DFT results

1. Co2Cu (P2/m, monoclinic): PET-OMat-S (machine-learned potential) volume of the conventional unit cell 67.19 Å³, number of formula units Z 2, volume per atom 11.20 Å³
2. AlIn2N4Sc (P2/m, monoclinic): GGA-PBEsol unit-cell volume 89.67 Å³, number of formula units Z 1
3. IrNRe3 (P-6m2, hexagonal): r2SCAN meta-GGA unit cell volume (10 atoms) 126.0 Å³, volume per atom 12.60 Å³
4. tetragonal N3Nb4: HISS volume of the conventional unit cell (Z = 2) 162.2 Å³, volume per atom 11.58 Å³
5. FeLi7N4 (P2_1/m, monoclinic): r2SCAN meta-GGA volume of the unit cell (48 atoms) 429.6 Å³
6. F22KrNb4 (P-1, triclinic): r2SCAN+rVV10 unit-cell volume 420.4 Å³, number of formula units Z 1
7. WMoSe4 (Cm): GFN1-xTB (tight binding) (remark: doubtful: it relaxed to a cell whose proportions differ from the given one's by over 8%) volume of the unit cell 230.5 Å³, number of formula units Z 2, volume per atom 19.21 Å³
8. GeO2 (I41/amd): SevenNet-l3i5 (machine-learned potential) cell volume V (12 atoms) 130.4 Å³
9. bismuth sulphate (C2/c, monoclinic): r2SCAN+rVV10 volume of the unit cell (Z = 4) 946.6 Å³
10. Ga2LuO6Sc (P-3, trigonal): GGA-PBEsol unit cell volume 340.0 Å³, number of formula units Z 3
11. manganic chloride (Fddd, orthorhombic): GGA-PBE unit-cell volume 1667 Å³, number of atoms in the cell 64
12. AsGaIn2P2 (Imm2, orthorhombic): GGA-PBEsol conventional cell volume (Z = 2) 292.8 Å³
13. cubic antiperovskite Sr3SiO (Pm-3m): B3PW91 cell volume (Z = 1) 128.7 Å³
14. TaVC (P3m1): r2SCAN meta-GGA cell volume 37.08 Å³, number of formula units Z 1
15. bismuth tellurium iodide (P3m1, trigonal): DFT-LDA conventional cell volume (3 atoms) 108.4 Å³
16. tetragonal IrTi: r2SCAN meta-GGA unit cell volume (2 atoms) 29.74 Å³
17. Cu4NaSb2 (R-3m, rhombohedral): r2SCAN meta-GGA unit cell volume (hexagonal axes) 395.0 Å³, number of atoms in the cell 21
18. stannite Cu2ZnGeSe4 (I-42m): r2SCAN meta-GGA volume of the unit cell (16 atoms) 348.3 Å³
19. AgF6NiRh (P4_2nm, tetragonal): r2SCAN+U unit cell volume (18 atoms) 236.2 Å³, volume per atom 13.12 Å³
20. B2CrRe3 (Pmc2_1, orthorhombic): r2SCAN meta-GGA cell volume (Z = 2) 131.8 Å³
21. Be8CaN6 (P-6, hexagonal): r2SCANh cell volume V (Z = 1) 118.3 Å³
22. Nb2O9SnSr3 (P4/mmm, tetragonal): MACE-MPA-0 (machine-learned potential) cell volume V (Z = 1) 206.3 Å³, volume per atom 13.75 Å³
23. AlGa2InSb4 (C2, monoclinic): optPBE-vdW unit cell volume (16 atoms) 511.4 Å³, volume per atom 31.96 Å³
24. molybdenum monophosphide (P-6m2, hexagonal): PW91 unit cell volume 29.41 Å³, number of formula units Z 1
25. CuIn3P2S2 (P-4m2, tetragonal): r2SCAN+rVV10 volume of the conventional unit cell 185.4 Å³, number of formula units Z 1, volume per atom 23.18 Å³
26. Al3CuNb2 (R-3m, rhombohedral): r2SCAN meta-GGA volume of the conventional unit cell (hexagonal axes, Z = 3) 271.3 Å³
27. monoclinic gallium monotelluride: rVV10 cell volume 757.7 Å³, number of atoms in the cell 24
28. GaN2Sc (P3m1, trigonal): GGA-PBEsol cell volume V 51.15 Å³, number of formula units Z 1, volume per atom 12.79 Å³
29. γ-copper monobromide: PBE+D3 unit-cell volume (8 atoms) 179.9 Å³
30. In2STe2 (Cm, monoclinic): PET-OMAD-S+D3(BJ) (machine-learned potential) cell volume (10 atoms) 295.9 Å³, volume per atom 29.59 Å³
31. CaGaHSi (P3m1, trigonal): GGA-PBEsol cell volume V 65.76 Å³, number of atoms in the cell 4, volume per atom 16.44 Å³
32. thallium nickelate (Pnma, orthorhombic): r2SCAN meta-GGA unit cell volume 212.1 Å³, number of formula units Z 4